First-principles data

compound, symmetry, method, result
Ta3In, Cmmm, SCAN+rVV10, volume of the unit cell 146.6 Å³; number of formula units Z 2
Hg₃CdSe₂Te₂, R3m, HSE06, unit cell volume (hexagonal axes) 775.1 Å³; number of atoms in the cell 24
bismuth selenobromide, Pnma, MS2, cell volume V 376.6 Å³; number of formula units Z 4
tantalum dioxide, C2/m, r²SCAN+rVV10, unit-cell volume (48 atoms) 554.4 Å³
T2-MgAl₂C₂, -, r²SCANh, unit cell volume 56.70 Å³; number of formula units Z 1
rucklidgeite (PbBi₂Te₄), R3̄m, r²SCAN+rVV10, "unit-cell volume (hexagonal axes, Z = 3) 730.4 Å³"
thorium phosphide (Th₃P₂), I4₁/amd, r2SCAN, volume of the conventional unit cell 1144 Å³; number of atoms in the cell 40
Hg3Zn3Se3Te2S, P31m, PBE, conventional cell volume (Z = 1) 338.9 Å³
Ta₃SbO₁₀, Pm, PET-OMat-S+D3(BJ) (machine-learned potential), conventional cell volume 195.7 Å³; number of formula units Z 1; volume per atom 13.98 Å³
Si₄C₃Ge, Pm, PET-OMat-S (machine-learned potential), cell volume (16 atoms) 201.0 Å³
Pb₅C₄Ge, R3m, rev-vdW-DF2, conventional cell volume (hexagonal axes) 641.8 Å³; number of formula units Z 3
titanium vanadium nickel silicide (TiV₂NiSi₂), R3̄m, r2SCAN, volume of the unit cell (hexagonal axes) 279.4 Å³; number of atoms in the cell 18
BaYSb, I4/mmm, PBEsol, cell volume V 412.6 Å³; number of atoms in the cell 12
NiFe2Co, P-6m2, MEAM (force field), cell volume (4 atoms) 45.74 Å³
hafnium titanium niobium nitride (Hf₂TiNbN₄), I4̄m2, PBE, unit-cell volume 177.1 Å³; number of atoms in the cell 16
strontium scandium palladium arsenide (Sr₂ScPd₃As₄), P4̄m2, r2SCAN, volume of the unit cell 208.9 Å³; number of atoms in the cell 10; volume per atom 20.89 Å³
thulium ruthenium silicide (TmRuSi), P4/nmm, r2SCAN, unit cell volume (6 atoms) 111.0 Å³; volume per atom 18.50 Å³
HgMg₃S₂Se₂, Amm2, MACE-MPA-0 (machine-learned potential), unit-cell volume (16 atoms) 419.6 Å³
cadmium tin fluoride (CdSn₂F₆), P1, r2SCAN, cell volume (Z = 2) 282.2 Å³; volume per atom 15.68 Å³
gallium molybdenum sulfide (GaMo₄S₈), F4̄3m, r2SCAN, cell volume (52 atoms) 938.1 Å³; volume per atom 18.04 Å³
Cd₂SnPbGe₂P₂As₂, P1, HSE06, unit-cell volume (10 atoms) 244.9 Å³
Fe-Ni-Rh-Sn compound FeNiRh₃Sn, I4/mmm, r2SCAN, unit cell volume 338.9 Å³; number of atoms in the cell 24
Ag₂AlBZrO₆, R3m, PBEsol, "conventional cell volume (hexagonal axes, Z = 3) 417.4 Å³"
Sr₃Pb₅TeBr₁₄, Cm, HSE06+D3, unit-cell volume (Z = 2) 1380 Å³
hafnium molybdenum sulfide (HfMoS₄), Pm, optB88-vdW, volume of the unit cell 119.5 Å³; number of formula units Z 1
In24Al7SbN32, P1, r²SCANh, conventional cell volume 912.0 Å³; number of atoms in the cell 64; volume per atom 14.25 Å³
SrCaN, P21/m, r²SCAN+rVV10, cell volume V 159.6 Å³; number of formula units Z 2
bismuth indium telluride (BiInTe₂), R3̄m, HSE06, unit-cell volume (hexagonal axes) 405.4 Å³; number of formula units Z 3
Pb4SSe3, I4/mmm, PBEsol, cell volume 880.0 Å³; number of atoms in the cell 32
rocksalt lead selenide, -, r2SCAN, volume of the conventional unit cell (Z = 4) 234.9 Å³; volume per atom 29.37 Å³
Mg₆GeO₈, Fm3̄m, PET-OMat-S (machine-learned potential), unit cell volume (60 atoms) 612.8 Å³; volume per atom 10.21 Å³
zirconium cadmium lead boride (Zr₅Cd₄PbB₈), P3̄m1, r2SCAN, volume of the conventional unit cell 263.5 Å³; number of formula units Z 1